## rhombohedral SrGa3(BO3)4 (R32), (10-11) slab, O termination above O and Ga
r2SCAN meta-GGA results
work function: 7.03 eV

## 2H-WSe2, B replacing Se (B_Se)
HSE06 hybrid DFT results
zero phonon line (electron capture at charge 0): 1.27 eV
relaxation energy (electron capture at charge 0): 0.09 eV
mean phonon energy (electron capture at charge 0): 49 meV
lower bound on the Huang Rhys factor (electron capture at charge 0): 1.9
classical barrier to nonradiative capture (electron capture at charge 0): 3.73 eV
emission peak if radiative (electron capture at charge 0): 1.18 eV

## tetragonal Cs2LiCuCl6 (I4/mmm)
r2SCAN+rVV10 shifted to the HSE06 gap results
computed onset above band gap: 0.13 eV
onset of direct absorption at 10 per μm: 1.70 eV
efficiency of an ideal solar cell 0.5 μm thick by direct absorption: 26.1 %

## sillenite Bi12GeO20(100) with a δ-NbN(100) overlayer
r2SCAN+rVV10 with HSE06 band edges results
remark: this method failed a lab check: a barrier's change between two metals on one substrate
hole barrier: 2.52 eV

## monoclinic ZrO2, complex of Ga replacing Zr and Ta replacing Zr (Ga_Zr–Ta_Zr)
HSE06 hybrid DFT results
remark: the host may rearrange around Ga_Zr–Ta_Zr(+2)
net spin moment (charge +2): 2 μB

## orthorhombic Rb2PbO3 (Cmc2_1)
r2SCAN meta-GGA results
formation energy: -1.35 eV/atom

## tetragonal SrMgZnSn2 (I-4m2)
r2SCAN meta-GGA results
quadrupole coupling size (Mg): 3.35 MHz
highest NQR line (Mg): 1.01 MHz
field gradient Vzz (Zn): -0.87 ×10²¹ V/m²
field gradient's asymmetry (Zn): 0.00
quadrupole coupling size (Zn): 2.56 MHz
highest NQR line (Zn): 0.768 MHz

## tetragonal VSiTe (P4/nmm)
r2SCAN+rVV10 results
states at the Fermi level per eV per atom of its element (V 3d): 1.52
states at the Fermi level per eV per atom of its element (Si 3p): 0.11
states at the Fermi level per eV per atom of its element (Te 5s): 0.010
states at the Fermi level per eV per atom of its element (Te 5p): 0.17

## monoclinic Zn2Al2N2SO (Pm), at the lattice parameters of Zn2Ga2N2SO
vdW-DF-C09 results
electron effective mass: 0.23 m_e

## monoclinic SrPtSe2 (C2/m)
r2SCAN meta-GGA results
formation energy: -1.15 eV/atom

## hexagonal Al(IO3)3 (P6_3)
r2SCAN meta-GGA results
volume: 14.2 Å³/atom

## monoclinic Cs6Zn2O5 (Cm)
r2SCAN+rVV10 results
depth of the self-trapped electron's level: 1.05 eV
electron self-trapping energy: 0.09 eV
depth of the level of an electron self-trapped on Zn: 1.05 eV

## rhombohedral LaPd4CuSn2 (R-3m)
r2SCAN meta-GGA results
unscreened plasma energy of free electrons: 5.22 eV
least unscreened plasma energy over polarisations: 3.22 eV
lowest plasmon: 11.90 eV
plasmonic quality −ε1/ε2 at 633 nm: 0.51
sunlight absorbed by an opaque piece: 34 %
daylight through a 10 nm film: 40 %

## orthorhombic Sc2Co3Ir3B4 (Cmmm)
HSE06 hybrid DFT results
remark: doubtful: it relaxed to a cell whose proportions differ from the given one's by over 8%
bulk modulus: 257 GPa

## AlB2-type MnB2
r2SCAN meta-GGA results
largest atomic moment: 2.92 μB
magnetisation: 0.00 T
size of the spin polarisation at Fermi level: 0.00 %
lead of parallel spins over the best other order: -209 meV per magnetic atom
measured: ordered moment = 2.6 μB (for Mn, 77 K), saturation moment per atom = 0.0833 μB (AlB2 type, bulk magnetic measurements)

## a-(Ta0.94Nb0.06)2O5
r2SCAN with HSE06's shift results
remark: a learned potential made the glass
computed Tauc gap: 4.597 eV
refractive index at 633 nm: 2.112

## tetragonal VSiSb (P4/nmm), (100) slab, slab thickness = 3.5 Å
r2SCAN+SOC results
surface electron affinity: 4.52 eV

## monoclinic SrCaMg2Cl8 (P2/m)
HSE06 hybrid DFT results
computed least direct gap: 6.14 eV
computed band gap with spin-orbit coupling: 6.10 eV

## monoclinic Sr2FeF7 (P2_1/c)
r2SCAN+U results
elastic constant (C11): 106 GPa
elastic constant (C12): 55.0 GPa
elastic constant (C13): 58.3 GPa
elastic constant (C22): 132 GPa
elastic constant (C23): 69.0 GPa
elastic constant (C33): 121 GPa

## orthorhombic NiSO4 (Pmn2_1), at T = 600 K
r2SCAN+U results
cubic forces at classical thermal displacements percent of harmonic: 18
four phonon percent of heat carrying phonons scattering: 12
tunnelling percent of conductivity: 10

## monoclinic AlGa3Te3Se (Cm), biaxial ε∥ = +1%, (001) plane
DFT-LDA results
computed band gap: 0.54 eV

## tetragonal CoPtSi (P4/nmm), -1.5% uniaxial deformation along [001]
PET-OMat-S (machine-learned potential) results
energy relative to the unstrained cell: 2.173 meV/atom
uniaxial stress, positive in tension: -3.713 GPa

## CeBi2NpO8 (P-1)
r2SCAN meta-GGA results
computed least direct gap: 1.13 eV
computed band gap with spin-orbit coupling: 0.82 eV

## Li2LaS3 (P-3m1)
WC results
density of states within about 0.2 eV of the Fermi level: 0.800 states/eV per atom